Calculated properties

According to DFT-HSE06, Bi4Ca12K3Se3Br9 [R32] has a computed direct band gap of 2.31 eV. According to r2SCAN+rVV10 with HSE06 band edges, the ErNiSb(100)/CaHBr(001) heterojunction (remark: 4f levels left out) has a valence band lineup (ErNiSb measured from CaHBr) of 4.21 eV and a conduction band lineup (ErNiSb measured from CaHBr) of -0.54 eV. At the r2SCAN + spin-orbit coupling level, kermesite (Sb2OS2) shows a ratio of electrical conductivity to relaxation time at 900 K without doping of 0.0013 ×10¹⁸ per Ω m s. According to Meep, on r2SCAN+rVV10, Ir6Ga2B [I4/m] has a dense-line contrast of the mask of 95.4 % and a mask's best-focus shift between two pitches of 6.2 nm. At the DFT-HSE06 level, IrMnO3 [R-3] (remark: not the ground state) shows a total magnetic moment per atom of 0.0 μB per atom. According to DFT-r2SCAN, WMo2 [C2/m] has a DOS at the Fermi level of 0.48 per eV per atom. According to DFT-HSE06, PtCoO4 [P21/c] has a computed energy band gap of 0.0 eV. According to PBEsol+DMFT, V2Ti4CN5 [P3m1] has a long-time d-shell moment in the paramagnet (maximum over sites) of 0.195 μ_B, a largest instantaneous d-electron local moment of 1.706 μ_B and a m*/m_band of 1.231. At the r2SCAN, for the best-conducting or the mean polarisation level, RhCa3C4 [Immm] shows a lowest plasmon energy (best-conducting or mean polarization) of 1.24 eV. According to DFT-HSE06, SnRh4TiMg2 [P4/mmm] has a computed energy band gap of 0.0 eV. At the DFT-HSE06 level, As(Si)–Si(i) in diamond cubic Si (remark: As_Si–Si_i(0) has rearranged away from the named sites) shows a complex binding energy (positive = bound) for EF at midgap of 0.28 eV and a complex binding energy (positive = bound) for neutral defects of 1.02 eV. According to r2SCAN+rVV10, PuCdTl2Se4 [P2/m] has an E above hull of 31 meV per atom, an atomization energy per atom of 3.52 eV/atom and a ρ_calc of 8.09 g/cm³. At the r2SCAN + spin-orbit coupling level, holes in Hg3TeS2 [Cc] (remark: The undoped crystal's own electrons and holes change the coefficient by 10 μV/K or more up to 10¹⁹ per cm³ at 300 K, up to 10²⁰ at 600 K and up to 10²⁰ at 900 K, and the second set's often at heavier doping and lower temperature too. Those values, of which some even have their sign reversed, hang on the gap, and on giving electrons and holes the same relaxation time. r2SCAN usually makes a gap too narrow) shows an absolute Seebeck coefficient S(T = 600 K) at doping level N = 1e+18 cm⁻³ of -54 μV/K, an absolute Seebeck coefficient S(T = 600 K) at doping level N = 1e+19 cm⁻³ of 0 μV/K, an absolute Seebeck coefficient S(T = 600 K) at doping level N = 1e+20 cm⁻³ of 183 μV/K and an absolute Seebeck coefficient S(T = 600 K) at doping level N = 1e+21 cm⁻³ of 89 μV/K. At the r2SCAN + spin-orbit coupling level, holes in La2Si4CN6 [Pnma] shows an absolute Seebeck coefficient S(T = 300 K) at doping level N = 1e+18 cm⁻³ of 564 μV/K, an absolute Seebeck coefficient S(T = 300 K) at doping level N = 1e+19 cm⁻³ of 367 μV/K, an absolute Seebeck coefficient S(T = 300 K) at doping level N = 1e+20 cm⁻³ of 180 μV/K and an absolute Seebeck coefficient S(T = 300 K) at doping level N = 1e+21 cm⁻³ of 52 μV/K. At the DFT-HSE06 level, Sn3GeO8 [P-4m2] (+1% (110) biaxial strain) shows a computed smallest valence-to-conduction band gap at the same k-point of 3.287 eV. At the DFT-r2SCAN level, CaBiGaO4 [Cmcm] shows an absolute value of eQV_zz/h at the bismuth nucleus of 305 MHz, a frequency of the uppermost Bi NQR line of 49.3 MHz, an EFG Vzz (Ga) of 9.08 ×10²¹ V/m², an electric field gradient asymmetry η at the gallium nucleus of 0.38, an absolute value of eQV_zz/h at the gallium nucleus of 37.5 MHz and a frequency of the uppermost Ga NQR line of 19.2 MHz. At the r2SCAN+rVV10 level, glassy (In2O3)0.393(Ga2O3)0.316(SnO2)0.291 (remark: a learned potential made the glass) shows a 300 K min. thermal conductivity (Cahill-Pohl) of 0.92 W m-1 K-1, a Cahill-Pohl lower limit to the thermal conductivity at high T of 1.0 W m-1 K-1, a longitudinal sound velocity of 4.93 km s⁻¹ and a shear-wave velocity VS of 2.52 km s⁻¹. At the DFT-r2SCAN level, Ti2ON2 [P1] shows a me* (11° from [111]) of 0.90 m0, a me* at 16° from b of 0.95 m0 and a me* (11° from [10−1]) of 1.2 m0. At the r2SCAN+rVV10 level, Ba2SrIn2As4 [C2/m] shows a density-of-states mass of conduction electrons of 0.46 m0, an effective density of states at the conduction band edge at 300 K of 7.7e+18 cm⁻³, an energy separation to the next conduction band of 0.56 eV, a hole eff. mass of 0.63 m0, a mh* (DOS) of 1.2 m0 and a VB effective density of states at 300 K of 3.3e+19 cm⁻³. At the r2SCAN+rVV10 level, La2PTe [R-3m] (remark: metallic, and in good metals electrons carry most of the heat) shows a Wiedemann–Franz estimate of the electron thermal conductivity in r2SCAN at 300 K of 23 W m-1 K-1, a ratio of bulk to shear moduli (K/G) of 1.79, a longitudinal sound velocity of 4.49 km s⁻¹, a shear sound velocity of 2.54 km s⁻¹, an average sound speed v_avg of 2.83 km s⁻¹, a TD of 270 K and a theoretical minimum κL of 0.55 W m-1 K-1. At the r2SCAN+rVV10 level, the Au(111)/WC(11-20) interface shows a work of separation of 3.08 J/m^2, a closest atomic contact across the interface of 2.14 Å and a contact potential of 0.461 eV. At the DFT-r2SCAN level, CoYAsH [P4/nmm] shows a mean atomic volume of 14 Å³ per atom. At the r2SCAN with HSE06 band edges level, Va(Ag) in Ag5YSr2S6 [C2/m] (4i, frac. coords. 0.35 0 0.04, growth conditions minimizing the defect's E_form) shows a formation energy at the VBM for charge state 0 of 1.12 eV and a formation energy at the VBM for charge state -1 of 1.18 eV. According to r2SCAN+rVV10 with HSE06 band edges, the SiO2(001) (P41212)/Bi12GeO20(100) heterojunction, fit 2 has a valence band lineup (SiO2 measured from Bi12GeO20) of -1.88 eV and a conduction band lineup (SiO2 measured from Bi12GeO20) of 2.31 eV. At the DFT-r2SCAN level, ScHf3N [Pmn21] shows a bulk resistivity times mean free path along the axis where the product is largest of 40.4 ×10⁻¹⁶ Ω m². At the DFT-HSE06 level, Ge(i) in CaGeO3 [I41/a] (remark: further charges may be stable) shows a (4+/2+) transition level above the valence band of 2.38 eV, a (4+/2+) transition level below the conduction band of 2.20 eV, a (2+/0) transition level above the valence band of 3.73 eV and a (2+/0) transition level below the conduction band of 0.84 eV. At the r2SCAN+U level, Fe2Ba3TeO9 [P63mc] shows an energy separation to the next valence band of the same spin of 0.00 eV. At the r2SCAN with HSE06 band edges level, Li(Sr) in SrCaC2O6 [Pmc21] (defect formation energy minimized over growth conditions) (remark: further charges may be stable) shows a formation energy at the VBM for charge state 0 of 1.45 eV and a formation energy at the VBM for charge state -1 of 3.35 eV. According to DFT-HSE06, CeBaNaCl6 [P-31c] has a computed energy band gap of 4.8 eV. At the HSE06 + spin-orbit coupling level, holes in tetragonal PbTiO3 [P4mm] shows an absolute Seebeck coefficient S(T = 900 K) at doping level N = 1e+18 cm⁻³ of 627 μV/K, an absolute Seebeck coefficient S(T = 900 K) at doping level N = 1e+19 cm⁻³ of 430 μV/K, an absolute Seebeck coefficient S(T = 900 K) at doping level N = 1e+20 cm⁻³ of 237 μV/K and an absolute Seebeck coefficient S(T = 900 K) at doping level N = 1e+21 cm⁻³ of 86 μV/K. At the DFT-r2SCAN level, Ba2Au3Zn4Ga [P-4m2] shows a Ga 4s orbital occupancy per atom of 1.7, a barycentre of the filled part of the Ga 4s band referenced to the Fermi energy of -5.93 eV, a Ga 4p orbital occupancy per atom of 3.1 and a barycentre of the filled part of the Ga 4p band referenced to the Fermi energy of -2.42 eV. According to DFT-r2SCAN, the O 1s core level of WAlO4 [C2/m] (reference: IrO2, in space group 136) has a core-level-to-VBM binding energy difference of 529.73 eV, a XPS binding energy shift of -0.27 eV, an initial-state component of the XPS chemical shift of -1.82 eV and a final-state contribution to the core-level shift of 1.55 eV.